First-principles data

We ran Vashishta (force field) on SiO$_{2}$ (C2) and found that its volume of the unit cell (Z = 8) is 405.5 Å³ and its volume per atom is 16.90 Å³.
When antiperovskite Lu$_{3}$InN (Pm-3m) is calculated with DFT-PBE, the volume of the unit cell (Z = 1) is 102.8 Å³ and the volume per atom is 20.56 Å³.
When Zr$_{2}$Be$_{3}$Si (Fmmm) is calculated with DFT-r2SCAN, the volume of the unit cell is 673.9 Å³ and the number of atoms in the cell is 48.
When MgBeGe$_{2}$As$_{4}$ (I-4) is calculated with MACE-MPA-0 (machine-learned potential), the volume of the unit cell (Z = 2) is 367.1 Å³.
We ran DFT-PBEsol on MgCd$_{2}$Hg$_{3}$S$_{6}$ (Cm) and found that its volume of the unit cell is 591.4 Å³ and its number of atoms in the cell is 24.
When Hf$_{2}$ZrSiO$_{8}$ (P-42m) is calculated with DFT-PBEsol, the volume of the unit cell is 123.7 Å³, the number of atoms in the cell is 12 and the volume per atom is 10.31 Å³.
We ran DFT-r2SCAN on CrPt$_{5}$ (Cmmm) and found that its volume of the unit cell is 179.7 Å³ and its number of atoms in the cell is 12.
When MnTi$_{2}$O$_{4}$ (Pnnm) is calculated with DFT-r2SCAN, the volume of the unit cell (Z = 8) is 626.1 Å³.
We ran DFT-r2SCAN on LaWO4Cl (Pnma) and found that its volume of the unit cell is 448.0 Å³ and its number of formula units Z is 4.
When Ta$_{3}$AuC$_{2}$Sb (P2$_{1}$/m) is calculated with DFT-PBEsol, the volume of the unit cell (Z = 2) is 207.8 Å³.
We ran DFT-r2SCAN on LuNi (Pnma) and found that its volume of the unit cell is 147.3 Å³ and its number of formula units Z is 4.
When LiLa$_{4}$AlSi$_{4}$ (P4/m) is calculated with r²SCAN+rVV10, the volume of the unit cell (Z = 1) is 243.3 Å³.
When TiTaN (Cmmm) is calculated with PET-OMat-S (machine-learned potential), the volume of the unit cell is 156.0 Å³ and the number of formula units Z is 4.
When CuAuO(SeO$_{3}$) (P-1) is calculated with r²SCAN+rVV10, the volume of the unit cell (14 atoms) is 184.1 Å³.
We ran r²SCAN+rVV10 on CsCdTe$_{2}$ (P2$_{1}$/c) and found that its volume of the unit cell is 629.6 Å³ and its number of formula units Z is 4.
When MnTiO4 (Pmn21) is calculated with DFT-r2SCAN, the volume of the unit cell is 117.6 Å³ and the number of atoms in the cell is 12.